First-principles data

Within r²SCAN, trigonal La6NiGe2S14 (P3) (absolute temperature 300 K) is found to have a single-grain lattice thermal conductivity κl (a axis, 100 nm grain) of 0.98 W m-1 K-1, an intragranular κ_lat along the b axis (grain size 100 nm) of 0.98 W m-1 K-1 and a c-axis lattice thermal conductivity of a single 100 nm grain of 1.3 W m-1 K-1.
Within r2SCAN+U, 8H hexagonal perovskite Ba2CrTaO6 (absolute temperature 300 K) is found to have a single-grain lattice thermal conductivity κl (a axis, 100 nm grain) of 3.9 W m-1 K-1, an intragranular κ_lat along the b axis (grain size 100 nm) of 3.9 W m-1 K-1 and a c-axis lattice thermal conductivity of a single 100 nm grain of 3.5 W m-1 K-1.
Within r²SCAN, trigonal Ag2GaAlO4 (P-3m1) (absolute temperature 300 K) is found to have a single-grain lattice thermal conductivity κl (a axis, 100 nm grain) of 20 W m-1 K-1, an intragranular κ_lat along the b axis (grain size 100 nm) of 20 W m-1 K-1 and a c-axis lattice thermal conductivity of a single 100 nm grain of 13 W m-1 K-1.
Within r²SCAN, InIrO4 (P2/c) (at 600 K) is found to have a single-grain lattice thermal conductivity κl (a axis, 100 nm grain) of 3.9 W m-1 K-1, an intragranular κ_lat along the b axis (grain size 100 nm) of 3.8 W m-1 K-1 and a c-axis lattice thermal conductivity of a single 100 nm grain of 5.8 W m-1 K-1.